C₈H₅ClO₃ (P2₁/c, monoclinic) / r2SCAN+rVV10 / effective mass of electrons 12.00 m_0
SrHgBe2F8 (C2/m) / r²SCAN / effective mass of electrons 1.10 m_0
C₂₀H₂₄N₂O₆ (P-1, triclinic) / r2SCAN+rVV10 / effective mass of electrons 3.40 m_0
In₂HfI₂Cl₄ (C2/m, monoclinic) / r2SCAN+rVV10 / effective mass of electrons 0.89 m_0
GdLu₇O₁₂ (I2₁2₁2₁, orthorhombic) / r²SCAN / effective mass of electrons 0.49 m_0
BaSrBiSbO₆ (F-43m, cubic) / r²SCAN / effective mass of electrons 0.35 m_0
Mg6ZnFeO8 (Cmmm) / r2SCAN+U / effective mass of electrons 0.35 m_0
Y₂Sc₂AlN₅ (Immm, orthorhombic) / GGA-PBEsol (remark: doubtful: the gap is so narrow that the bands may be inverted) / effective mass of electrons 0.25 m_0